We ran DFT-r2SCAN on MgIn4Sn (C2/c) and found that its calculated band gap with spin-orbit coupling is 0.00 eV.
We ran DFT-HSE06 on TaSe₃ (tantalum triselenide) (Pmmn, no. 59) and found that its calculated band gap with spin-orbit coupling is 0.00 eV. In experiments on TaSe3 (P21/m), the band gap is 0 eV (a metal, no gap).
We ran DFT-HSE06 on GaGe₂Bi (I4̄2d, no. 122) and found that its calculated band gap with spin-orbit coupling is 0.00 eV.
We ran DFT-HSE06 on Pb₈Ti₇SnO₃₂ (Fmm2, no. 42) and found that its calculated band gap with spin-orbit coupling is 2.58 eV, its density is 7.51 g/cm³ and its energy above competing phases is 83 meV/atom.
When Y₆C₂Te₃Se (C2/m, no. 12) is calculated with DFT-HSE06, the calculated band gap with spin-orbit coupling is 0.00 eV.
We ran DFT-HSE06 on CaIrN (P4₂/mmc, no. 131) and found that its calculated band gap with spin-orbit coupling is 0.00 eV.
When YPt₂Ge₂ (P4/nmm, no. 129) is calculated with DFT-r2SCAN, the calculated band gap with spin-orbit coupling is 0.00 eV.
When NaAcAu₂P₂ (P3̄m1, no. 164) is calculated with DFT-HSE06, the calculated band gap with spin-orbit coupling is 0.00 eV.
When Hf₄NiCuSb₂ (Pm, no. 6) is calculated with DFT-r2SCAN, the calculated band gap with spin-orbit coupling is 0.00 eV.
We ran DFT-r2SCAN on CaLaPd₅Sb₂ (P4/mmm, no. 123) and found that its calculated band gap with spin-orbit coupling is 0.00 eV.
We ran DFT-r2SCAN on Ba4AmRu3O12 (C2/m) and found that its calculated band gap with spin-orbit coupling is 0.00 eV.
When MgIrAgIn (F4̄3m, no. 216) is calculated with DFT-r2SCAN, the calculated band gap with spin-orbit coupling is 0.00 eV.
We ran DFT-HSE06 on Hf₇ZrO₁₆ (I4̄m2, no. 119) and found that its calculated band gap with spin-orbit coupling is 6.23 eV.
When HfFe₄Cu (F4̄3m, no. 216) is calculated with DFT-r2SCAN, the calculated band gap with spin-orbit coupling is 0.00 eV.
We ran DFT-r2SCAN on Ti₄CoIr₃ (I4/mmm, no. 139) and found that its calculated band gap with spin-orbit coupling is 0.00 eV.
When PuPd₅Al₂ (I4/mmm, no. 139) is calculated with DFT-r2SCAN, the calculated band gap with spin-orbit coupling is 0.00 eV.